## GeSiS<sub>4</sub> (I-4), P<sub>Si</sub>, in the growth that favours it most
r2SCAN with HSE06 band edges results
remark: further charges may be stable
E<sub>form</sub> (E<sub>F</sub> at midgap): 0.31 eV

## RuIr<sub>3</sub>Si<sub>2</sub> (Pmc2<sub>1</sub>)
r²SCAN results
Ru-site V<sub>zz</sub>: 2.62 ×10²¹ V/m²
unsigned quadrupole coupling constant (QCC) of Ru: 29.2 MHz
highest NQR transition frequency for Ru: 8.47 MHz

## MoAs23Te24Se23Br (P1)
r2SCAN+rVV10 results
maximum local magnetic moment: 1.99 μB
saturation magnetization: 0.00 T
E(lowest non-FM order) − E(FM): -11 meV per magnetic atom

## BaIrP (Cmce)
r²SCAN results
average volume per atom: 25 Å^3/atom

## Cu<sub>2</sub>CdSiSe<sub>2</sub>S<sub>2</sub> (C2), N<sub>S</sub>
r2SCAN with HSE06 band edges results
remark: further charges may be stable
(0/−) level relative to the valence band maximum: 0.57 eV
(0/−) level's depth below the conduction band minimum: 1.29 eV

## Sn<sub>2</sub>S<sub>3</sub>Se (Ima2), -2% biaxial strain in the (001) plane
r²SCAN results
frequency of the lowest Γ-point optical mode (negative values denote imaginary frequencies): 58.99 cm-1
lattice thermal conductivity (κ<sub>xx</sub> + κ<sub>yy</sub> + κ<sub>zz</sub>)/3 at room temperature: 5.803 W/mK
lattice thermal conductivity (κ<sub>xx</sub> + κ<sub>yy</sub> + κ<sub>zz</sub>)/3 at room temperature with one isotope per element: 5.894 W/mK

## AgCoF<sub>5</sub> (C2/c)
r2SCAN+U results
max. atomic-sphere spin moment m<sub>s</sub>: 3.05 μB
average spin splitting within 1 eV below the valence band maximum: 0.021 eV
average spin splitting within 1 eV above the conduction band minimum: 0.014 eV
total energy of the lowest non-AM ordering minus that of the lowest AM ordering: 13 meV per magnetic atom

## TmAu<sub>4</sub> (I4/m)
r²SCAN results
shear modulus: 35.3 GPa
E: 97.2 GPa
Poisson ratio: 0.38
volumetric mass density: 17.1 g/cm3
modulus of hydrostatic compression: 133 GPa
universal anisotropy index (5G_V/G<sub>R</sub> + K<sub>V</sub>/K<sub>R</sub> − 6): 1.2

## ilmenite-type CuVO<sub>3</sub> (R-3)
r2SCAN + SOC results
remark: The undoped crystal's own electrons and holes change the coefficient by 10 μV/K or more up to 10¹⁹ per cm³ at 600 K and up to 10²⁰ at 900 K, and the second set's often at heavier doping and lower temperature too. Those values, of which some even have their sign reversed, hang on the gap, and on giving electrons and holes the same relaxation time. r2SCAN usually makes a gap too narrow. HSE06 gives these bands a gap of 1.43 eV
intrinsic carrier concentration n<sub>i</sub> at T = 600 K: 3.3e+18 cm⁻³
intrinsic carrier concentration n<sub>i</sub> at T = 900 K: 5.8e+19 cm⁻³

## Zr3Co6Si5 (Pmmn)
r²SCAN results
number of 4d electrons per zirconium atom in filled states: 3.2
barycentre of the filled part of the Zr 4d band referenced to the Fermi energy: -2.92 eV
number of 3d electrons per cobalt atom in filled states: 7.9
barycentre of the filled part of the Co 3d band referenced to the Fermi energy: -2.29 eV
number of 3p electrons per silicon atom in filled states: 3.0
barycentre of the filled part of the Si 3p band referenced to the Fermi energy: -4.03 eV

## MgCd<sub>4</sub>SeS<sub>4</sub> (I-4)
PBEsol+D3(BJ) results
directionally averaged hole effective mass (harmonic mean): 0.384 m0

## AgBiFe<sub>2</sub>O<sub>6</sub>(O<sub>2</sub>) (P1)
HSE results
size of the largest magnetic moment inside any iron atomic sphere: 3.86 μB
size of the largest magnetic moment inside any oxygen atomic sphere: 0.35 μB

## C<sub>7</sub>H<sub>24</sub>NNaO<sub>5</sub>S<sub>2</sub> (P-1)
r2SCAN+rVV10 results
hole effective mass at 6° from the b axis: 16 m0

## Ca<sub>2</sub>Ir<sub>3</sub>Ga<sub>5</sub> (Ibam)
r²SCAN results
average volume per atom: 18 Å^3/atom

## MnPd<sub>5</sub>Zn<sub>4</sub> (P4/mmm)
r2SCAN + SOC results
anisotropy constant K: -0.19 MJ/m³
anisotropy energy E<sub>ani</sub>: -0.16 meV per magnetic atom

## SrPd<sub>3</sub>Rh<sub>4</sub>O<sub>12</sub> (Im-3)
r²SCAN results
Drude plasma energy ħΩ_p: 1.55 eV
rms band velocity at the Fermi level: 1.33 ×10⁵ m/s
resistivity–mean free path product (ρλ): 30.2 ×10⁻¹⁶ Ω m²
spin polarization of the current: -61 %